First-principles data

HSE06 run on MoCu5 (R32) (remark: doubtful) finished: unit-cell volume (hexagonal axes) = 232.8 Å³, number of atoms in the cell = 18
r2SCAN run on NaLaS2 (P2/m) finished: volume of the unit cell = 305.4 Å³, number of formula units Z = 3
OFR2 run on Al₆Pt₂CaSr (Amm2, No. 38) finished: unit cell volume = 398.6 Å³, number of formula units Z = 2
SevenNet-l3i5 (machine-learned potential) run on GaTaO4 (P21212) finished: volume of the conventional unit cell (12 atoms) = 134.0 Å³
PET-MAD-S 1.6 (machine-learned potential) run on PtAgCsF₆ (P312, No. 149) finished: unit cell volume = 192.6 Å³, number of atoms in the cell = 9
MACE-MPA-0 (machine-learned potential) run on PtCoSi₄ (P4/mmm, No. 123) finished: cell volume (6 atoms) = 87.31 Å³, volume per atom = 14.55 Å³
r2SCAN run on NiZnSrSi₂N (F222, No. 22) finished: cell volume = 372.8 Å³, number of formula units Z = 4, volume per atom = 15.54 Å³
SCAN run on TiAlAuSe₄ (I4̄, No. 82) finished: cell volume V = 352.3 Å³, number of atoms in the cell = 14, volume per atom = 25.16 Å³
r2SCAN run on Cu₂CaSi (R3̄m, No. 166) finished: unit cell volume (hexagonal axes) = 214.7 Å³, number of atoms in the cell = 12
PBEsol run on Pb₂CaTe₃ (C2/c, No. 15) finished: unit cell volume = 790.0 Å³, number of formula units Z = 4
r2SCAN run on GaAg₅Mn₂ (Pbam, No. 55) (remark: not the ground state) finished: unit cell volume (Z = 2) = 269.1 Å³, volume per atom = 16.82 Å³
r2SCAN run on Na₃POS₃ (Cmc2₁, No. 36) finished: unit cell volume = 681.6 Å³, number of atoms in the cell = 32, volume per atom = 21.30 Å³
TPSS run on ScYN₂ (R3̄m, No. 166) finished: volume of the conventional unit cell (hexagonal axes, Z = 3) = 156.8 Å³
PET-MAD-S 1.6 (machine-learned potential) run on PbGe (F4̄3m, No. 216) finished: unit cell volume (Z = 4) = 258.3 Å³
r2SCAN run on Rh₂NiCoLa₈ (Cmmm, No. 65) finished: unit cell volume = 778.1 Å³, number of atoms in the cell = 24, volume per atom = 32.42 Å³
MACE-MPA-0 (machine-learned potential) run on NbHfLaKO₆ (F4̄3m, No. 216) finished: conventional cell volume = 547.3 Å³, number of formula units Z = 4